First-principles data

crystal	symmetry	method	result
SiGe3	R3m	DFT-LDA	volume of the conventional unit cell (hexagonal axes) 508.8 Å³; number of atoms in the cell 24; volume per atom 21.20 Å³
trigonal AlBN₂	P3̄m1	SevenNet-0+D3(BJ) (machine-learned potential)	volume of the unit cell (8 atoms) 91.06 Å³